Simulation summary

## orthorhombic Zr3NiGe2 (zirconium nickel germanide) (Pnma)
r²SCAN results
4d-projected electron count per Zr site in the occupied bands: 3.1
occupied Zr 4d band center relative to the Fermi level: -2.01 eV
3d-projected electron count per Ni site in the occupied bands: 8.8
occupied Ni 3d band center relative to the Fermi level: -2.36 eV
4s-projected electron count per Ge site in the occupied bands: 1.3
occupied Ge 4s band center relative to the Fermi level: -9.15 eV

## orthorhombic EuReO4 (europium rhenium oxide) (Cmcm)
r²SCAN results
total DOS at the Fermi energy calculated with SOC: 0.83 per eV per atom

## MoO3 (R3c), at 300 K
r²SCAN results
a-axis lattice thermal conductivity: 5.5 W/(m K)
κph ∥ b: 5.5 W/(m K)
c-axis phonon thermal conductivity kph: 5.4 W/(m K)

## orthorhombic SnSi3 (tin silicide) (Imm2), +1.6% uniaxial strain along [001]
r²SCAN results
softest optical mode frequency at q = 0 (negative if unstable): 50.45 cm⁻¹

## monoclinic intermetallic Ir3PtCu4 (C2/m)
GGA-PBEsol results
density of states N(E) averaged over approximately EF ± 0.4 eV: 1.108 states/eV per atom

## PbTcF6 (C2/m)
r²SCAN results
Vzz(Pb): 5.17 ×10²¹ V/m²
(Vxx − Vyy)/Vzz at the Pb site: 0.52
Vzz(Tc): -0.46 ×10²¹ V/m²
(Vxx − Vyy)/Vzz at the Tc site: 0.59
Tc quadrupolar coupling constant CQ (absolute value): 1.45 MHz
highest ν_NQR(Tc): 0.234 MHz

## Rb2PbGe2S6 (C2/c)
r²SCAN+rVV10 results
distance between the nearest germanium and sulfur atoms: 2.16 angstrom
distance between the nearest lead and sulfur atoms: 2.86 angstrom
distance between the nearest rubidium and sulfur atoms: 3.34 angstrom

## orthorhombic TaNbAsSb (Pmm2)
vdW-DF3-opt1 results
formation energy from the elements: -0.31 eV/atom

## cubic Laves phase ZrW2(110) deposited on orthorhombic AlGaN2(100) [wurtzite (11-20)]
r²SCAN+rVV10 results
remark: this method failed a lab check: work of separation
ideal work of separation (W_sep): 3.27 J m⁻²

## tetragonal AgCuHgSnTe4 (I-4), +3% uniaxial strain along [100], other dimensions held
PBEsol0 results
remark: doubtful: the run may have ended in a false, metastable or unconverged electronic or spin state
calculated bandgap: 0.26 eV

## Heusler MnFe2Ge(110) slab, 4.0 Å film
HSE results
remark: doubtful
work function φ: 4.21 eV

## orthorhombic intermetallic La3Pd(100) slab (Pnma), 3.6 Å film
r²SCAN+SOC results
work function φ: 2.92 eV